DFT results

Li2AcSbS4 (C2) by HSE06 hybrid DFT -> magnetic moment 0.00 μB/formula unit
cubic LaRuGa3 intermetallic (No. 221) by r2SCAN+rVV10 -> magnetic moment per formula unit 0.00 μB
tetragonal sodium lithium mercury oxide (NaLiHgO2) (No. 129) by r2SCAN meta-GGA -> magnetic moment 0.00 μB/formula unit
tetragonal barium cadmium vanadium oxide (BaCdVO4) (No. 107) by r2SCAN meta-GGA (remark: another spin order may be lower) -> magnetic moment 1.00 μB per formula unit
hexagonal Ni3Pt intermetallic (No. 194) by r2SCAN meta-GGA -> total moment μ_tot 2.81 μB per formula unit
V2MoRe (Fm-3m) by r2SCAN meta-GGA -> magnetic moment per formula unit 0.00 μB
tetragonal MnCo4Al5 intermetallic (No. 123) by r2SCAN meta-GGA (remark: doubtful; other calculations of this phase find no net moment) -> net moment per formula unit 1.94 μB
Cs2NaFeCl6 double perovskite (Fm-3m) by HSE06 hybrid DFT (remark: other calculations of this phase find no net moment) -> net magnetic moment 5.0 μB/formula unit